Computed values

With DFT (PBEsol), we obtain for TiMo2C2 (R-3m) a unit-cell volume (hexagonal axes) of 168.5 Å³ and a number of atoms in the cell of 15.

With DFT (r2SCAN), we obtain for CaSrSTe (R3m) a volume of the unit cell (hexagonal axes, 12 atoms) of 358.6 Å³.

Calculations on BaV2O5(SeO3) (Pnma) with DFT (r2SCAN) yield a volume of the conventional unit cell of 680.2 Å³, a number of atoms in the cell of 48 and a volume per atom of 14.17 Å³.

Calculations on spinel Ga2CdO4 with DFT (LDA) yield a cell volume V of 625.2 Å³ and a number of atoms in the cell of 56.

Calculations on AuKO2 (Cmcm, #63) with DFT (PBEsol) yield a unit cell volume of 307.4 Å³ and a number of atoms in the cell of 16.

With DFT (r2SCAN), we obtain for Fe3MoTi4 (P4/mmm, #123) a volume of the conventional unit cell (8 atoms) of 107.8 Å³.

With SevenNet-0 (machine-learned potential), we obtain for stumpflite (PtSb) a volume of the unit cell of 85.27 Å³ and a number of formula units Z of 2.

Calculations on zinc-blende CdS (F-43m, #216) with PET-MAD-S 1.6 (machine-learned potential) yield a cell volume V (8 atoms) of 203.0 Å³.

With DFT (LDA), we obtain for Zn3CdO4 (P-4m2, #115) a volume of the unit cell of 98.41 Å³, a number of formula units Z of 1 and a volume per atom of 12.30 Å³.

Calculations on AlIn4N2P3 (R3m, #160) with DFT (r2SCAN) yield a unit cell volume (hexagonal axes) of 609.1 Å³, a number of atoms in the cell of 30 and a volume per atom of 20.30 Å³.

With DFT (r2SCAN), we obtain for SrHI (P4/nmm) a unit cell volume (6 atoms) of 164.1 Å³.

With DFT (PBEsol), we obtain for SnIrS (P21/c, #14) a cell volume (12 atoms) of 222.4 Å³.